Simulation summary

SrPd2As2 [I4/mmm] was studied in SevenNet-0 (machine-learned potential), where its volume of the unit cell (Z = 2) equals 204.8 Å³.
Within r2SCAN+D3(BJ), CaMg2NSb [P4/mmm] is found to have a volume of the conventional unit cell (Z = 1) of 91.48 Å³.
Within PBEsol, Cu4Ag2GaSn [Amm2] is found to have a conventional cell volume of 231.7 Å³ and a number of formula units Z of 2.
NaBrI6 [R-3m] was studied in PET-OMat-S (machine-learned potential), where its unit cell volume (hexagonal axes) equals 1175 Å³ and its number of atoms in the cell equals 24.
Within PBE, Ba2BiTaO6 [Pmm2] is found to have a conventional cell volume of 182.8 Å³ and a number of formula units Z of 1.
GdAuIn [P-62m] was studied in PET-OMat-S (machine-learned potential), where its conventional cell volume equals 215.7 Å³ and its number of atoms in the cell equals 9.
Within PBEsol, VAu2 [Immm] (remark: not the ground state) is found to have a unit cell volume of 95.45 Å³ and a number of formula units Z of 2.
Within r2SCAN, Rb2Zn2W3O12 [R3] is found to have a conventional cell volume (hexagonal axes, Z = 3) of 954.2 Å³ and a volume per atom of 16.74 Å³.
Ti2FeIr2CuGa2 [P-4m2] was studied in HISS, where its cell volume (8 atoms) equals 107.4 Å³.
Within PET-OMat-S (machine-learned potential), LaB6 (lanthanum hexaboride) [Pm-3m] is found to have a cell volume (7 atoms) of 71.73 Å³.
Y5Ir4Ni [P4/mmm] was studied in SevenNet-0 (machine-learned potential), where its unit cell volume (Z = 1) equals 202.2 Å³.
SrGe2S3 [P-3m1] was studied in HSE06, where its cell volume V equals 134.4 Å³ and its number of atoms in the cell equals 6.